DFT results

compound  space group  system  method  result
CaLa₂TiO₆  R3̄, no. 148  -  r²SCAN  main component Vzz of the EFG tensor at Ca 3.10 ×10²¹ V/m²; Ca quadrupolar asymmetry parameter ηQ 0.00; Ca quadrupolar coupling constant CQ (absolute value) 3.06 MHz; frequency of the uppermost Ca NQR line 0.655 MHz; main component Vzz of the EFG tensor at La 17.5 ×10²¹ V/m²; La quadrupolar asymmetry parameter ηQ 0.00
rhenium nitride tetrachloride  I4, no. 79  electrons  HSE06 with spin–orbit coupling  Seebeck coefficient (1e+18 cm⁻³ doping, 300 K) -599 μV/K; Seebeck coefficient (1e+19 cm⁻³ doping, 300 K) -401 μV/K; Seebeck coefficient (1e+20 cm⁻³ doping, 300 K) -210 μV/K; Seebeck coefficient (1e+21 cm⁻³ doping, 300 K) -69 μV/K
InAsSb (Sb fraction 0.4375)/GaSb heterostructure, (110) orientation, at the in-plane lattice constant of InAs  -  -  HSE06 with spin–orbit coupling  electron barrier from InAs₀.₅₆₂₅Sb₀.₄₃₇₅ into GaSb 0.647 eV; hole barrier from InAs₀.₅₆₂₅Sb₀.₄₃₇₅ into GaSb -0.114 eV; computed bandgap of InAs₀.₅₆₂₅Sb₀.₄₃₇₅ 0.0858 eV; computed bandgap of GaSb 0.619 eV
Cr₅Rh₆Ge  Immm, no. 71  -  r²SCAN  per-atom electron population of the occupied Cr(3d) states 4.9; occupied Cr 3d band center relative to the Fermi level -2.00 eV; per-atom electron population of the occupied Rh(4d) states 8.3; occupied Rh 4d band center relative to the Fermi level -2.88 eV; per-atom electron population of the occupied Ge(4s) states 1.4; occupied Ge 4s band center relative to the Fermi level -9.51 eV